First-principles data

At the MACE-MPA-0 (machine-learned potential) level, tetragonal CuNi2Si [P4/mmm] shows a shear modulus (Hill average) of 75.64 GPa, a Young's modulus (Hill average) of 200.2 GPa, a highest zone-centre vibration of the computed cell of 290.9 cm⁻¹, a Poisson's ratio (Hill average) of 0.323, a longitudinal speed of sound in a polycrystal of 6.084 km/s and a transverse speed of sound in a polycrystal of 3.110 km/s.

At the GGA-PBEsol level, thortveitite-type indium disilicate shows a shear modulus (Hill average) of 63.27 GPa, a Young's modulus (Hill average) of 167.9 GPa, a Poisson's ratio (Hill average) of 0.327, a longitudinal speed of sound in a polycrystal of 7.027 km/s, a transverse speed of sound in a polycrystal of 3.564 km/s and an elastic Debye temperature of 518.7 K.